Calculated properties

| Formula | Symmetry | Method | Result | measured |
|---|---|---|---|---|
| Cr₃(P₂O₇)₂ | P2₁/c, No. 14 | r²SCAN+U | distance to the convex hull 46 meV per atom; N(E_F) 0.18 per eV per atom; Sommerfeld constant without mass enhancement 8.8 mJ/(mol K²); volumetric mass density 3.36 g/cm³ | - |
| La₆CuTe₅ | C2/m, No. 12 | r²SCAN+rVV10 | distance to the convex hull 20 meV per atom; cohesive energy (E_coh) 5.04 eV atom⁻¹; N(E_F) 0.58 per eV per atom; Sommerfeld constant without mass enhancement 16.4 mJ/(mol K²); volumetric mass density 6.45 g/cm³; ΔH_f (incl. SOC) -1.536 eV atom⁻¹ | - |
| Ni₂B | C2/m, No. 12 | r2SCAN | distance to the convex hull 62 meV per atom; cohesive energy (E_coh) 5.39 eV atom⁻¹; N(E_F) 0.43 per eV per atom; Sommerfeld constant without mass enhancement 3.06 mJ/(mol K²); volumetric mass density 8.00 g/cm³ | Ni2B (CuAl2 type, I4/mcm): density = 7.9 g/cm³ |
| NiZnGa | Amm2, No. 38 | r2SCAN | distance to the convex hull 45 meV per atom; cohesive energy (E_coh) 3.27 eV atom⁻¹; N(E_F) 0.39 per eV per atom; Sommerfeld constant without mass enhancement 2.73 mJ/(mol K²); volumetric mass density 7.27 g/cm³ | - |
| AgCuSnF₆ | P3̄1c, No. 163 | r2SCAN | distance to the convex hull 120 meV per atom; cohesive energy (E_coh) 3.69 eV atom⁻¹; N(E_F) 0.29 per eV per atom; Sommerfeld constant without mass enhancement 6.30 mJ/(mol K²); volumetric mass density 4.99 g/cm³; ΔH_f (incl. SOC) -1.988 eV atom⁻¹ | - |
| Sr₂CaRh₄Sn₃ | P4̄m2, No. 115 | r2SCAN | distance to the convex hull 22 meV per atom; cohesive energy (E_coh) 4.37 eV atom⁻¹; N(E_F) 0.46 per eV per atom; Sommerfeld constant without mass enhancement 10.9 mJ/(mol K²); volumetric mass density 7.19 g/cm³; ΔH_f (incl. SOC) -0.650 eV atom⁻¹ | - |
| Y₃Co₂Si₃ | Cmcm, No. 63 | r2SCAN | distance to the convex hull 22 meV per atom; cohesive energy (E_coh) 5.21 eV atom⁻¹; N(E_F) 0.32 per eV per atom; Sommerfeld constant without mass enhancement 6.08 mJ/(mol K²); volumetric mass density 5.33 g/cm³ | - |
| LaFeSi₂ | Cmcm, No. 63 | r2SCAN | distance to the convex hull 3 meV per atom; cohesive energy (E_coh) 5.06 eV atom⁻¹; N(E_F) 0.39 per eV per atom; Sommerfeld constant without mass enhancement 3.68 mJ/(mol K²); volumetric mass density 5.60 g/cm³ | - |
| Ca₂LaBi₅ | I4/mmm, No. 139 | r²SCAN+rVV10 | distance to the convex hull 77 meV per atom; cohesive energy (E_coh) 3.40 eV atom⁻¹; N(E_F) 0.50 per eV per atom; Sommerfeld constant without mass enhancement 9.36 mJ/(mol K²); volumetric mass density 8.53 g/cm³; ΔH_f (incl. SOC) -0.719 eV atom⁻¹ | - |
| V₆CrSi | Amm2, No. 38 | r2SCAN | distance to the convex hull 63 meV per atom; cohesive energy (E_coh) 4.72 eV atom⁻¹; N(E_F) 0.89 per eV per atom; Sommerfeld constant without mass enhancement 16.80 mJ/(mol K²); volumetric mass density 6.28 g/cm³ | - |
| YFe₂Ga₂B | P4/mmm, No. 123 | r2SCAN | distance to the convex hull 123 meV per atom; cohesive energy (E_coh) 4.61 eV atom⁻¹; N(E_F) 0.39 per eV per atom; Sommerfeld constant without mass enhancement 5.58 mJ/(mol K²); volumetric mass density 6.66 g/cm³ | - |
| ScHf3Cu2 | P4mm | r2SCAN | distance to the convex hull 54 meV per atom; cohesive energy (E_coh) 5.26 eV atom⁻¹; N(E_F) 0.80 per eV per atom; Sommerfeld constant without mass enhancement 11.40 mJ/(mol K²); volumetric mass density 10.48 g/cm³; ΔH_f (incl. SOC) -0.117 eV atom⁻¹ | - |